Computed values

HSE06 hybrid DFT run on 3R-CuGaO2, O 1s photoelectron line finished: E_B measured from E_VBM = 528.97 eV
r2SCAN meta-GGA run on InAlSb2 (I-42d), Sb 3d core level, reference: antimony, in space group 166 finished: E_B measured from E_VBM = 527.42 eV, XPS binding energy shift = -0.78 eV, initial-state BE shift = -1.22 eV, screening contribution to the core-level shift = 0.44 eV
r2SCAN+U run on CsCrCl3 (#15), Cs 3d5/2 photoelectron line finished: E_B measured from E_VBM = 723.78 eV
HSE06 hybrid DFT run on alpha-SrGeO3, Ge 3d5/2 photoelectron line finished: E_B measured from E_VBM = 28.23 eV
r2SCAN meta-GGA run on Ni2SiO4 (#227), O 1s photoelectron line, reference: IrO2, in space group 136 finished: E_B measured from E_VBM = 529.83 eV, XPS binding energy shift = -0.17 eV, initial-state BE shift = -2.10 eV, screening contribution to the core-level shift = 1.93 eV
r2SCAN meta-GGA run on ordered GeTe0.75Se0.25 (#160), Te 3d photoelectron line, reference: NiTe2, in space group 164 finished: E_B measured from E_VBM = 572.73 eV, XPS binding energy shift = 0.11 eV, initial-state BE shift = -0.28 eV, screening contribution to the core-level shift = 0.40 eV
r2SCAN+U run on YVO3 (#62), V 2p3/2 photoelectron line finished: E_B measured from E_VBM = 514.50 eV
r2SCAN meta-GGA run on Y3SbO7 (#63), Y 3d photoelectron line, reference: yttrium, in space group 194 finished: E_B measured from E_VBM = 155.26 eV, XPS binding energy shift = -0.54 eV, initial-state BE shift = -2.97 eV, screening contribution to the core-level shift = 2.43 eV
r2SCAN meta-GGA run on stannite Cu2HgGeS4 (#121), Ge 3d photoelectron line, reference: germanium, in space group 227 finished: E_B measured from E_VBM = 30.43 eV, XPS binding energy shift = 1.07 eV, initial-state BE shift = 1.02 eV, screening contribution to the core-level shift = 0.05 eV
HSE06 hybrid DFT run on wurtzite-stannite Cu2CdGeS4, Cu 2p3/2 photoelectron line finished: E_B measured from E_VBM = 929.46 eV
HSE06 hybrid DFT run on Cu2V2O7 (#43), V 2p3/2 photoelectron line finished: E_B measured from E_VBM = 514.09 eV
HSE06 hybrid DFT run on ordered Cd0.5Zn0.5Te (#115), Zn 2p3/2 photoelectron line finished: E_B measured from E_VBM = 1018.71 eV